Task: estimate the r2SCAN+rVV10 result for In3Se2 [R-3m, No. 166].
Answer: volume of the unit cell (hexagonal axes, 15 atoms) 429.3 Å³

Q: What does r2SCAN+U give for V2HfO5 [P2_1/c, No. 14]?
A: The volume of the unit cell is 341.8 Å³, the number of atoms in the cell is 32 and the volume per atom is 10.68 Å³.

Q: What does r2SCAN+SOC give for Ga4NAs2P [R3m, No. 160]?
A: The volume of the unit cell (hexagonal axes) is 460.3 Å³ and the number of atoms in the cell is 24.

Task: estimate the MACE-MPA-0 (machine-learned potential) result for GaTi2O [R3m, No. 160].
Answer: volume of the unit cell (hexagonal axes, 12 atoms) 154.0 Å³

Task: estimate the HSE result for V5PtC2 [Immm].
Answer: volume of the unit cell (Z = 2) 180.1 Å³

Task: estimate the SOGGA result for Cu4As [I4/m].
Answer: volume of the unit cell (Z = 2) 121.7 Å³

Q: What does r²SCAN give for VZrC2 [P6_3/mmc, No. 194]?
A: The volume of the unit cell is 86.75 Å³ and the number of atoms in the cell is 8.

Q: What does r²SCAN give for K5ScO4 [Pmmn]?
A: The volume of the unit cell (Z = 2) is 413.8 Å³ and the volume per atom is 20.69 Å³.

Task: estimate the r²SCAN result for Cu5Sr [F-43m, No. 216].
Answer: volume of the unit cell 366.2 Å³, number of formula units Z 4 and volume per atom 15.26 Å³

Task: estimate the r2SCAN+U result for W2V2BiTbO12 [Pc, No. 7].
Answer: volume of the unit cell 431.3 Å³ and number of formula units Z 2

Q: What does r²SCAN give for zinc-blende ZnSe [F-43m]?
A: The volume of the unit cell is 181.3 Å³ and the number of formula units Z is 4.

Q: What does r²SCAN give for Sn6Co4Y [I-42m, No. 121]?
A: The volume of the unit cell is 414.0 Å³ and the number of formula units Z is 2.

Task: estimate the r²SCAN result for K2AuSb [Cmcm].
Answer: volume of the unit cell (16 atoms) 543.0 Å³

Q: What does r2SCAN+rVV10 give for TaZrHfTeSe5 [Cm, No. 8]?
A: The volume of the unit cell (18 atoms) is 455.2 Å³ and the volume per atom is 25.29 Å³.

Q: What does GGA-PBE give for NbTiSe4 [P-4m2, No. 115]?
A: The volume of the unit cell (Z = 1) is 131.2 Å³.

Q: What does HSE give for LaCoPb6 [P4/mmm]?
A: The volume of the unit cell (Z = 1) is 234.0 Å³.